DFT results

Calculations on tetragonal Al4InNi5 (P4/mmm) with isotropic Eliashberg theory in r2SCAN yield a Tc (isotropic Migdal–Eliashberg) of 0.0 K.
Calculations on tetragonal Ti7HfBa8O24 (I4mm) with hybrid DFT (HSE06) yield a total magnetic moment per atom of 0.0 μB/atom.